formula  symmetry  system  theory  theoretical energy gap [eV]
Co2IrRu3Ta2  #25  -  DFT-LDA  0.00
NpMnTlSe3  #11  -  HSE06 hybrid DFT  1.51
Hf2SrBa2O7  #139  -  HSE06 hybrid DFT  5.16
SnGeSi4 (100) surface  #119  H-passivated thin film, t = 4.0 Å  HSE06 hybrid DFT  2.21